compound, symmetry, theory, result
FrAuSe, Cmcm, r2SCAN+D4, unit cell volume 450.6 Å³; number of atoms in the cell 12
Zn3S2Se, R3, PET-MAD-S 1.6 (machine-learned potential), unit cell volume (hexagonal axes) 742.6 Å³; number of formula units Z 6
InAl4P4As, R3m, PET-OMat-S (machine-learned potential), cell volume V (hexagonal axes) 672.6 Å³; number of formula units Z 3; volume per atom 22.42 Å³
HfZr2SnS8, I-4, MACE-MPA-0 (machine-learned potential), volume of the conventional unit cell (Z = 2) 503.6 Å³